1. Na5ReO6 (#12): DFT-r2SCAN elastic stiffness C44 30.9 GPa, elastic stiffness C55 46.1 GPa, elastic stiffness C66 49.3 GPa, elastic stiffness C15 14.1 GPa, elastic stiffness C25 -3.0 GPa, elastic stiffness C35 2.2 GPa